Simulation summary

Task: estimate the r²SCAN result for CsCl-type CoSc.
Answer: paramagnetic Curie temperature θp 388 K

Q: What does r²SCAN+rVV10 give for TcKRbBr₆ (P-31c)?
A: The paramagnetic Curie temperature θp is -8.1 K.

Task: estimate the r²SCAN result for Co₂CaSbN (Cmcm) (remark: The state that began with all its spins parallel has lost its moments, and lies 41 meV per spin above this order in r2SCAN, which is far less than parallel spins do in the model. So its spins don't follow the model, and none of these values can be relied on).
Answer: paramagnetic Curie temperature θp -1040 K

Q: What does r²SCAN give for Co₂₅Ba₆S₂₇ (P-1)?
A: The paramagnetic Curie temperature θp is -321 K.

Q: What does r²SCAN+rVV10 give for C₁₀H₁₀MnN₈O₆ (P-1)?
A: The paramagnetic Curie temperature θp is -0.31 K.

Q: What does r²SCAN+U+rVV10 give for CoKCsBr₄ (P2₁/m)?
A: The paramagnetic Curie temperature θp is -9.0 K.

Q: What does r²SCAN+U give for Co₂Na₇O₆ (Cc)?
A: The paramagnetic Curie temperature θp is -32 K.

Q: What does r²SCAN give for ZnRhFeNb (F-43m)?
A: The paramagnetic Curie temperature θp is -1150 K.

Task: estimate the r²SCAN+U+rVV10 result for NiHg₂Cs₂Br₈ (P-1).
Answer: paramagnetic Curie temperature θp -13 K

Q: What does r²SCAN give for RhCaSr₂O₆ (Fm-3m)?
A: The paramagnetic Curie temperature θp is -334 K.

Task: estimate the r²SCAN+U result for Mn7(HPO4)4(PO4)2 (P-1).
Answer: paramagnetic Curie temperature θp -25 K

Q: What does r²SCAN+U give for MoLiP₂O₇ (P2₁)?
A: The paramagnetic Curie temperature θp is 4.0 K.

Task: estimate the r²SCAN result for MnScInS3 (Cmcm).
Answer: paramagnetic Curie temperature θp -431 K

Task: estimate the r²SCAN+U result for MnCl₂F (C2/m).
Answer: paramagnetic Curie temperature θp 131 K

Q: What does r²SCAN+U give for MoCoSr₂O₆ (C2/m)?
A: The paramagnetic Curie temperature θp is -51 K.

Q: What does r²SCAN+U give for VRb₃OF₅ (I4mm)?
A: The paramagnetic Curie temperature θp is -0.28 K.

Task: estimate the r²SCAN result for HfMnSrN₃ (P2₁/m).
Answer: paramagnetic Curie temperature θp -1620 K

Task: estimate the r²SCAN+U result for WCrLaO₆ (P-31c).
Answer: paramagnetic Curie temperature θp 16 K

Task: estimate the r²SCAN+U result for ScCoAg₂F₇ (Imma).
Answer: paramagnetic Curie temperature θp -26 K

Task: estimate the r²SCAN result for ScFeRhSi2 (I-4m2) (remark: The state that began with all its spins parallel has lost its moments, and lies 30 meV per spin above this order in r2SCAN, which is far less than parallel spins do in the model. So its spins don't follow the model, and none of these values can be relied on).
Answer: paramagnetic Curie temperature θp -484 K, magnon band width 236 meV and fastest spin-wave speed 120 km/s

Q: What does r²SCAN+U+rVV10 give for Ta₂CrF₁₂ (P-1)?
A: The paramagnetic Curie temperature θp is 0.35 K.

Q: What does r²SCAN give for GdNbO4 (P2/c)?
A: The paramagnetic Curie temperature θp is -4.6 K.

Q: What does r²SCAN give for Co₃ZrB (Pm-3m)?
A: The paramagnetic Curie temperature θp is -370 K.

Q: What does r²SCAN+U+rVV10 give for MnCd₂Rb₃Cl₉ (P-3m1)?
A: The paramagnetic Curie temperature θp is -27 K.